Simulation summary

Crystal	Symmetry	Theory	Result
NaLaCdO3	Imm2	HSE06	unit cell volume (12 atoms) 175.4 Å³; volume per atom 14.62 Å³
Li2CaI4	C2/m	r²SCAN	unit cell volume 517.4 Å³; number of formula units Z 2